Compound, Symmetry, Functional, Remark, Computed energy gap [eV], lab value
ordered Hg0.25Zn0.75S0.875Se0.125, P3m1, TPSS, -, 0.93, -
ZnIrNiZr, I-4m2, DFT (r2SCAN), -, 0.00, -
Sn2Ti3Mn3O16, Cm, hybrid DFT (HSE06), -, 3.37, -
AlCoCe, C2/m, DFT (r2SCAN), -, 0.00, -
PbAcO, P4/nmm, hybrid DFT (HSE06), -, 0.00, -
monoclinic NiP2, -, HSE06+D3, D3 may have made this false, 1.02, "optical gap 0.73 eV (300 K, direct)"
TiU3Tl3S8, R-3m, hybrid DFT (HSE06), -, 0.00, -
Ca2CO4, Pnma, DFT (PBEsol), -, 3.79, -